Calculated properties

Crystal & Space group & Method & Result \\
\hline
CsLaZnTe₃ & Cmcm, orthorhombic & r2SCAN+rVV10 & average Bader volume per Cs atom 39.9 Å^3; average Bader volume per La atom 23.1 Å^3; average Bader volume per Zn atom 17.3 Å^3; average Bader volume per Te atom 49.6 Å^3 \\
Sc₄Ru₂CuSn & R-3m, rhombohedral & DFT-r2SCAN & spectral reflectance R(λ) at 450 nm 44 %; spectral reflectance R(λ) at 550 nm 43 %; spectral reflectance R(λ) at 633 nm 43 %; spectral reflectance R(λ) at 650 nm 42 % \\
CdSbO₂F & P2₁/m, monoclinic & rVV10 & frequency of the lowest Γ-point optical mode (negative values denote imaginary frequencies) -35.75 1/cm \\
LiBaZr₂F₁₁ & I4/m, tetragonal & DFT-r2SCAN & bulk modulus B 65 GPa \\
YMo2Ga4 & I4/mmm & DFT-r2SCAN & yttrium 4d occupation number per atom 2.2; mean energy of the filled yttrium 4d states measured from the Fermi level -2.85 eV; molybdenum 4d occupation number per atom 5.4; mean energy of the filled molybdenum 4d states measured from the Fermi level -2.43 eV; gallium 4s occupation number per atom 1.0; mean energy of the filled gallium 4s states measured from the Fermi level -7.46 eV \\
Rb₃TcH₈ & I-42m, tetragonal & DFT-r2SCAN & bulk modulus B 24 GPa \\
MgSc₂SiSe₆ & R-3, rhombohedral & DFT-PBEsol & cell volume per atom 22.1 A^3/atom \\
KMg₂Cd₂As₃ & R-3m, rhombohedral & DFT (LDA) & cell volume per atom 24.3 A^3/atom \\